Calculated properties

According to DFT-r2SCAN, AgInO(SO4) (C2/c) has a formation energy of -1.33 eV/atom.
At the r2SCAN+rVV10 level, Ag2(SH)Cl (P4mm) shows a formation energy of -0.32 eV/atom.